First-principles data

[GGA-PBEsol] Au4In4TeSe7 (Pm): hole effective mass mh* harmonically averaged over directions = 0.450 m_0, formation energy referenced to the I-42m phases of AuInTe2 and AuInSe2 = 2.559 meV atom⁻¹
[HSE] Ag4SiO4 (P42/n): computed Eg^dir = 2.41 eV, computed band-gap energy (incl. SOC) = 1.85 eV
[r2SCAN with spin–orbit coupling] FePd4Cu5 (P4/mmm): spin contribution to the magnetization = 0.30 T
[r2SCAN+U] LuWO4 (P2/c): maximum magnetic moment on an individual atom = 0.40 μ_B, μ_0M_s = 0.00 T, energy of the lowest non-ferromagnetic order relative to the ferromagnetic state = -2 meV per magnetic atom